Calculated properties

formula	symmetry	system	functional	remark	result
strontium aluminosilicate (SrAl<sub>2</sub>Si<sub>2</sub>O<sub>8</sub>)	P-3c1	-	r2SCAN	-	distance to the next valence band 0.00 eV
CuNaS	P6<sub>3</sub>/mmc	neutral Na<sub>Cu</sub> center, 24-atom simulation cell	HISS	-	calculated widest gap near the Fermi level 2.167 eV; calculated gap between filled and empty levels 2.167 eV
Rb<sub>2</sub>K<sub>2</sub>O<sub>5</sub>N<sub>2</sub>	Immm	-	r2SCAN shifted to the HSE06 gap	-	refractive index at long wavelengths 1.59; electronic permittivity 2.52; refractive index at 589 nm 1.48; birefringence at long wavelengths 0.213; birefringence at 589 nm 0.025; onset of direct absorption at 1 per μm 1.64 eV
tetragonal CoPt(001) contact on cubic InAs(100)	-	-	r2SCAN+rVV10 with HSE06 band edges	this method failed a lab check: a barrier's change between two metals on one substrate	electron barrier -0.03 eV; hole barrier 0.32 eV
W<sub>2</sub>GaAlY<sub>2</sub>O<sub>12</sub>	P-3	-	r2SCAN+D3(BJ)-ATM	-	mean electronic relative permittivity 4.424; long-wavelength refractive index (mean over directions) 2.103; birefringence (extraordinary less ordinary index) -0.062
FeNiAl5	Amm2	-	r2SCAN	-	states at the Fermi level 0.19 per eV per atom
Sn<sub>3</sub>TaS<sub>4</sub>Se<sub>4</sub>	Pm	Te<sub>Se</sub> center (site 1 of 3), 1 out of 8	r2SCAN+D3(BJ)	-	lattice constant a 6.100 Å; lattice constant b 7.555 Å; lattice constant c 6.499 Å; mean distance from the doped site to its 3 nearest neighbours 2.878 Å; change in volume per atom 1.743 %
AgBGeO<sub>4</sub>	I-4	(100) slab, 4.9 Å thin film	r2SCAN	-	surface ionization energy 5.6 eV
TiNb2O3	P4/mmm	gap: HSE06, wavelength: 310, period: 100, width: 30, height: 150	r2SCAN+U, with independent particles	-	film's refractive index n at 310 nm 1.71; film's extinction coefficient k at 310 nm 1.74
Mg2CdZn2S5	I-4m2	-1.5% biaxial strain in the (001) plane	PBEsol	-	lowest optical phonon at the zone centre (negative if imaginary) 43.45 cm⁻¹; mean electronic relative permittivity 5.266; long-wavelength refractive index (mean over directions) 2.295; birefringence (extraordinary less ordinary index) -0.006
Sc2Ni2Ge3	Cmcm	-	r2SCAN+rVV10	doubtful: it includes the strain energy of another functional's geometry	formation energy -0.7 eV/atom
TmOI	P4/nmm	-	r2SCAN+rVV10	4f levels left out	exfoliation energy 17.0 meV/Å²; exfoliation energy 42 meV/atom; layer ionisation energy 6.45 eV; layer electron affinity 2.63 eV